DFT results

Compound  Space group  System  Theory  Remark  Result  experiment
Cd2Zn2TeSe3  C2  -  r²SCAN  -  mass density 5.53 g/cm^3; energy above the convex hull of competing phases 27 meV/atom; cohesive energy 2.60 eV per atom  -
rhombohedral PaDy3Na3S8  R-3m  -  r2SCAN shifted to the HSE06 gap  4f levels left out  calculated E_onset − E_g 0.12 eV; threshold energy for direct absorption of 10 per micrometer 4.58 eV; optical absorption coefficient for vertical transitions at a wavelength of 589 nm 2.2 per μm; limiting efficiency of a 0.5-micrometre-thick solar cell based on the direct absorption spectrum 19.6 %  -
monoclinic Ca4PAsBr2  P2/m  Cl_Br (site 2 of 2), 1 in 8  HSE  -  calculated maximum bandgap in the neighbourhood of the Fermi energy 2.207 eV; calculated HOMO-LUMO gap 2.207 eV  -
monoclinic SnZnCu2Te2Se2  C2  at 300 K  r2SCAN+rVV10  -  third-order force as a percentage of the second-order force for classical thermal displacements 23; four-phonon scattering as a percentage of all scattering of heat-carrying phonons 15; percentage of lattice thermal conductivity from wave-like tunnelling 1  -
orthorhombic Nd2LiCsS4  Cmcm  -  r2SCAN+rVV10  -  effective hole mass along the crystallographic c axis 0.88 m₀; hole effective mass along the a axis 2.2 m₀; hole effective mass along b 4.8 m₀  -
orthorhombic CuCs2I3Br  Immm  -  r2SCAN+rVV10  -  ΔH_f -1.13 eV per atom  -
rock-salt aluminium nitride  -  -  HSE12  -  calculated energy gap 6.64 eV  AlN (wurtzite, P63mc): band gap 6.3 eV (298 K)
R-3 CaPdF6(01-12) on Pnnm RuAs2(010)  -  -  r2SCAN+rVV10  -  work of separation 1.19 J/m²; d_min (film–substrate) 1.76 angstrom; interface dipole (ID) 1.09 eV  -
orthorhombic Ba3P3O10Cl  Pca2_1  -  HSEsol  -  calculated smallest direct gap 7.07 eV  -
orthorhombic Ti2ICl5  Amm2  -  r2SCAN+U+rVV10 shifted to the HSE06 gap  -  refractive index n_a at 589 nm 2.26; n (E ∥ b, λ = 589 nm) 1.96; refractive index n_c at 589 nm 2.12  -
orthorhombic In6YLa5  Immm  -  r²SCAN  -  spectral width of the hyperbolic regime 0.00 eV; mean ε2 over 800–2500 nm (interband only, no Drude term) 39  -
orthorhombic Sn2Au8Mg  Immm  -  r²SCAN  -  Fermi-level DOS projected onto Au 5d orbitals (per eV per Au atom) 0.077; Fermi-level DOS projected onto Sn 5s orbitals (per eV per Sn atom) 0.081; Fermi-level DOS projected onto Sn 5p orbitals (per eV per Sn atom) 0.46  -